Simulation summary

formula	space group	method	remark	result
Co5Pt	R-3m	r²SCAN	-	total magnetic moment 9.7 μB per formula unit
Ti3CuZn2	P4/mmm, #123	r²SCAN+rVV10	doubtful; other calculations of this phase find no net moment	total magnetic moment 2.74 μB/formula unit
Sr8Rh5	Pm-3m, #221	r²SCAN	-	net moment m per formula unit 0.00 Bohr magnetons
C4H12Cl2CuN20	P4nc, #104	LDA	-	magnetic moment 1.00 μB per formula unit